At the TPSSh level, an Y_Sb center (6-fold site) in Sb4Te3 [R-3m] (1 of 16 replaced) (remark: doubtful) shows a calculated widest gap in the density of states around E_F of 0.252 eV and a calculated occupied-unoccupied gap of 0.252 eV.